DFT results

[HSE06+SOC] In2AlSb3 in I-4m2: undoped conductivity over relaxation time (600 K) = 0.0021 ×10¹⁸ per Ω m s, undoped conductivity over relaxation time (900 K) = 0.041 ×10¹⁸ per Ω m s
[r2SCAN+SOC] bismuth diselenide (BiSe2) in C2/m (remark: The undoped crystal's own electrons and holes change the coefficient by 10 μV/K or more up to 10¹⁹ per cm³ at 600 K and up to 10²⁰ at 900 K, and the second set's often at heavier doping and lower temperature too. Those values, of which some even have their sign reversed, hang on the gap, and on giving electrons and holes the same relaxation time. r2SCAN usually makes a gap too narrow. HSE06 gives these bands a gap of 0.45 eV): undoped conductivity over relaxation time (300 K) = 0.0060 ×10¹⁸ per Ω m s, undoped conductivity over relaxation time (600 K) = 0.33 ×10¹⁸ per Ω m s, undoped conductivity over relaxation time (900 K) = 1.5 ×10¹⁸ per Ω m s
[HSE06+SOC] LiBiPd2O4 in P4/nmm: undoped conductivity over relaxation time (900 K) = 0.00020 ×10¹⁸ per Ω m s
[r2SCAN+SOC] Ca2BiIrO8 in Cmmm (remark: The undoped crystal's own electrons and holes change the coefficient by 10 μV/K or more up to 10¹⁹ per cm³ at 600 K and up to 10²⁰ at 900 K, and the second set's often at heavier doping and lower temperature too. Those values hang on the gap, and on giving electrons and holes the same relaxation time. r2SCAN usually makes a gap too narrow. HSE06 gives these bands a gap of 1.25 eV): undoped conductivity over relaxation time (c, 300 K) = 0.0013 ×10¹⁸ per Ω m s, undoped conductivity over relaxation time (c, 600 K) = 0.27 ×10¹⁸ per Ω m s, undoped conductivity over relaxation time (c, 900 K) = 1.7 ×10¹⁸ per Ω m s
[r2SCAN+SOC] CuInS2 in Pna21 (remark: The undoped crystal's own electrons and holes change the coefficient by 10 μV/K or more up to 10¹⁹ per cm³ at 600 K and up to 10²⁰ at 900 K, and the second set's often at heavier doping and lower temperature too. Those values, of which some even have their sign reversed, hang on the gap, and on giving electrons and holes the same relaxation time. r2SCAN usually makes a gap too narrow. HSE06 gives these bands a gap of 1.21 eV): undoped conductivity over relaxation time (a, 300 K) = 0.0010 ×10¹⁸ per Ω m s, undoped conductivity over relaxation time (a, 600 K) = 0.12 ×10¹⁸ per Ω m s, undoped conductivity over relaxation time (a, 900 K) = 0.66 ×10¹⁸ per Ω m s, undoped conductivity over relaxation time (b, 300 K) = 0.0010 ×10¹⁸ per Ω m s, undoped conductivity over relaxation time (b, 600 K) = 0.12 ×10¹⁸ per Ω m s, undoped conductivity over relaxation time (b, 900 K) = 0.69 ×10¹⁸ per Ω m s
[r2SCAN+SOC] TlCuHfSe3 in Cmcm (remark: The undoped crystal's own electrons and holes change the coefficient by 10 μV/K or more up to 10¹⁸ per cm³ at 600 K and up to 10¹⁹ at 900 K, and the second set's often at heavier doping and lower temperature too. Those values hang on the gap, and on giving electrons and holes the same relaxation time. r2SCAN usually makes a gap too narrow. HSE06 gives these bands a gap of 1.19 eV): undoped conductivity over relaxation time (600 K) = 0.014 ×10¹⁸ per Ω m s, undoped conductivity over relaxation time (900 K) = 0.23 ×10¹⁸ per Ω m s
[r2SCAN+SOC] WMo2Se2S4 in P3m1 (remark: The undoped crystal's own electrons and holes change the coefficient by 10 μV/K or more up to 10¹⁹ per cm³ at 900 K, and the second set's often at heavier doping and lower temperature too. Those values hang on the gap, and on giving electrons and holes the same relaxation time. r2SCAN usually makes a gap too narrow. HSE06 gives these bands a gap of 1.08 eV): undoped conductivity over relaxation time (600 K) = 0.0029 ×10¹⁸ per Ω m s, undoped conductivity over relaxation time (900 K) = 0.062 ×10¹⁸ per Ω m s
[r2SCAN+SOC] CdSnGeAsP in P1 (remark: The undoped crystal's own electrons and holes change the coefficient by 10 μV/K or more up to 10²⁰ per cm³ at 300 K, up to 10²⁰ at 600 K and up to 10²⁰ at 900 K, and the second set's often at heavier doping and lower temperature too. Those values, of which some even have their sign reversed, hang on the overlap, and on giving electrons and holes the same relaxation time. r2SCAN can close a real gap. HSE06 gives these bands a gap of 0.04 eV): undoped conductivity over relaxation time (third, 300 K) = 4.4 ×10¹⁸ per Ω m s, undoped conductivity over relaxation time (third, 600 K) = 6.6 ×10¹⁸ per Ω m s, undoped conductivity over relaxation time (third, 900 K) = 10 ×10¹⁸ per Ω m s